## ZrTi2N3 (P-3m1, no. 164)
GGA-PBEsol results
a: 3.060 Å
cell parameter along the c axis: 7.492 Å
crystal density: 6.259 g/cm^3
mean nearest-neighbour (NN) spacing: 2.145 Å

## TbBiTe3 (R3m)
r²SCAN+rVV10 results
ε_s: 31

## MoReS4 (Cc, no. 9), two-dimensional crystal, 1 layer
r²SCAN+D3(BJ) results
cleaving energy: 0.5 J/m²

## MgZnO2 (R3m), +0.75% biaxial strain in the (0001) plane
GGA-PBEsol results
modulus of rigidity (Hill average): 42.86 GPa
E_Hill: 115.6 GPa
single-crystal elastic constant C11: 209.2 GPa
single-crystal elastic constant C12: 99.45 GPa
single-crystal elastic constant C13: 79.85 GPa

## K2AgF5 (C2, no. 5)
r²SCAN results
atomic volume: 19 Å³ per atom

## Rb2NpO4 (I4/mmm, no. 139)
GGA-PBE results
largest site-resolved magnetic moment: 0.92 Bohr magnetons
spontaneous magnetization: 0.00 T
energy by which FM order is favored over the best competing order: -6 meV per magnetic atom

## ordered CdTe0.75Se0.25 (P-43m, no. 215)
GGA-PBE results
calculated electronic band gap: 0.5 eV

## Na2MgTiS4 (P2, no. 3)
r²SCAN results
atomic volume: 19 Å³ per atom

## CsCl-type LiPb, (110) surface plane, 12.6 Å film
GGA-PBE results
surface energy γ: 0.4 J/m²

## ordered Sc0.5Al0.5N (P4/mmm, no. 123), -1.5% biaxial strain in the (100) plane
GGA-PBE results
remark: doubtful
ε_s: 65

## BeB2C2 (Pmc2_1, no. 26)
r²SCAN results
atomic volume: 8 Å³ per atom

## Cs2PtP2 (Pmma, no. 51)
r²SCAN results
crystal density: 4.87 g/cm^3
energy relative to competing phases: 46 meV atom⁻¹
E_coh: 3.40 eV atom⁻¹